Simulation summary

- AlPtNiTi [F-43m, No. 216]: SevenNet-0 (machine-learned potential) (remark: doubtful: it relaxed to a cell whose proportions differ from the given one's by over 8%) volume of the unit cell 224.6 Å³, number of formula units Z 4
- ZnPd3Mg2 [P4/mmm, No. 123]: HSE12 unit cell volume 91.14 Å³, number of formula units Z 1